r²SCAN+rVV10 gives Cs2SeBr4Cl2 [I4/mmm] a volume of the conventional unit cell (Z = 2) of 585.2 Å³.

DFT (PBEsol) predicts that Fe1 Mn3 Ni3 [R3m] has a unit cell volume (hexagonal axes) of 215.3 Å³ and a number of atoms in the cell of 21.

TM predicts that Hf1 P2 Ru2 [I4/mmm] has a volume of the unit cell of 143.0 Å³ and a number of atoms in the cell of 10.

r2SCAN meta-GGA gives MgFeGa4 [Pmma] a unit cell volume of 192.0 Å³ and a number of atoms in the cell of 12.

r2SCAN meta-GGA gives Al1 As1 Ga3 N3 [Cm] a unit cell volume (Z = 2) of 216.7 Å³ and a volume per atom of 13.54 Å³.

r²SCAN+rVV10 predicts that arsenic pentafluoride [P6_3/mmc] has a unit cell volume of 164.6 Å³, a number of formula units Z of 2 and a volume per atom of 13.72 Å³.

HSE06 hybrid DFT predicts that AgInSe2 [Fdd2] has a unit cell volume of 904.0 Å³ and a number of formula units Z of 8.

optPBE-vdW predicts that Ge3 Se1 [Cmcm] has a cell volume of 350.9 Å³ and a number of atoms in the cell of 16.

DFT (PBEsol) gives Al1 Ga2 Sb3 [P6_3mc] a conventional cell volume (12 atoms) of 344.7 Å³ and a volume per atom of 28.72 Å³.

r²SCAN+rVV10 predicts that Hg2ZnO3 [Pc] has a volume of the conventional unit cell (Z = 12) of 1044 Å³.

r²SCAN+rVV10 gives Cu3 In6 Li3 S14 Sn2 [P1] a cell volume (56 atoms) of 1249 Å³.

r²SCAN+rVV10 predicts that Ho2 In1 Te1 [Cmcm] has a unit cell volume of 440.5 Å³ and a number of formula units Z of 4.

SevenNet-l3i5+D3(BJ) (machine-learned potential) predicts that Ga1 In1 Te2 [R3m] has a volume of the unit cell (hexagonal axes) of 390.2 Å³ and a number of formula units Z of 3.

r2SCAN meta-GGA gives SrPt2SiGe [I4mm] a volume of the conventional unit cell of 194.0 Å³, a number of atoms in the cell of 10 and a volume per atom of 19.40 Å³.

DFT-LDA predicts that Ba1 Y1 Zn1 [P4/mmm] has a volume of the conventional unit cell (6 atoms) of 178.8 Å³ and a volume per atom of 29.79 Å³.

r2SCAN meta-GGA gives Al1 Ga1 Se3 [R32] a unit cell volume (hexagonal axes, 30 atoms) of 630.5 Å³.

DFT (PBEsol) predicts that Li1 P1 Sr1 [P-6m2] has a unit cell volume of 65.38 Å³ and a number of atoms in the cell of 3.

optB88-vdW predicts that 2H-SnS2 [P-3m1] has a unit-cell volume of 70.22 Å³ and a number of formula units Z of 1.

r2SCAN meta-GGA predicts that La1 Ni1 Zn4 [P-6m2] has a cell volume of 101.9 Å³ and a number of atoms in the cell of 6.

rVV10 predicts that rhombohedral LAO [R-3c] has a unit cell volume (hexagonal axes, 30 atoms) of 339.0 Å³ and a volume per atom of 11.30 Å³.

r2SCAN meta-GGA predicts that Ca2MgWO6 [P21/c] has a unit cell volume of 231.2 Å³ and a number of atoms in the cell of 20.

r2SCAN meta-GGA predicts that Fe9Co7 [Pm-3m] has a unit-cell volume (16 atoms) of 181.9 Å³.

DFT-LDA gives Ru1 Ta1 V2 [F-43m] a unit cell volume (16 atoms) of 220.3 Å³.

r2SCAN meta-GGA gives Li2AlBS4 [I-4] a volume of the unit cell of 277.8 Å³, a number of formula units Z of 2 and a volume per atom of 17.36 Å³.

r2SCAN meta-GGA predicts that orthorhombic dicalcium stannide has a cell volume V of 382.7 Å³, a number of formula units Z of 4 and a volume per atom of 31.89 Å³.

DFT-LDA gives Cd3SeTe2 [P63mc] a volume of the conventional unit cell (12 atoms) of 367.6 Å³.

r2SCAN meta-GGA gives Ag7 In3 [C2/m] a cell volume of 373.2 Å³, a number of formula units Z of 2 and a volume per atom of 18.66 Å³.

DFT (PBE) predicts that Ge1 Si1 Ti2 V2 [P4mm] has a unit-cell volume (6 atoms) of 89.14 Å³.

HSE06 hybrid DFT predicts that NbMo6 [Fmmm] has a unit cell volume of 439.7 Å³, a number of formula units Z of 4 and a volume per atom of 15.70 Å³.

SCAN+rVV10 gives C8H7Cl4N2O2 [P2_1/m] a conventional cell volume of 519.0 Å³ and a number of formula units Z of 2.

HSE06 hybrid DFT predicts that Ga7 O48 Pd2 Sc23 [P1] has a unit cell volume (Z = 1) of 912.0 Å³.

r2SCAN meta-GGA predicts that C3 Hf4 Mg1 [R-3m] has a unit cell volume (hexagonal axes, Z = 3) of 368.4 Å³ and a volume per atom of 15.35 Å³.